DFT results

Compound; Space group; Method; Energy at which direct absorption first reaches 1 per micrometre [eV]; Calculated E_onset − E_g [eV]; Energy at which direct absorption first reaches 10 per micrometre [eV]; α_dir(589 nm) [per μm]; η_max of an ideal 0.5 μm thick solar cell (direct transitions only) [%]
CoSr2SbO6; #12; r²SCAN+U shifted to the HSE06 gap; 3.03; 0.22; 3.29; 0.00; 4.4
In2ScKCl6; #148; r²SCAN+rVV10 shifted to the HSE06 gap; 4.10; 0.02; 4.16; 0.00; 0.0
CoSrF6; #148; r²SCAN+U shifted to the HSE06 gap; 3.90; 0.19; 4.82; 0.00; 0.1
AgBi2SbO6; R3; r²SCAN shifted to the HSE06 gap + spin-orbit coupling; 3.39; 0.09; 3.50; 0.00; 1.7
C14H34N4O4; P-1; r²SCAN+rVV10 shifted to the HSE06 gap; 7.16; 0.04; 7.20; 0.00; 0.0
Sr3Ni2O6; R-3c; r²SCAN+U shifted to the HSE06 gap; 2.98; 0.07; 3.34; 0.00; 4.8
Ga2VCl8; C2/c; r²SCAN+U+rVV10 shifted to the HSE06 gap; 4.21; 0.41; 6.20; 0.00; 0.0
ScNaSi2O6 pyroxene; -; r²SCAN shifted to the HSE06 gap; 7.24; 0.18; 7.49; 0.00; 0.0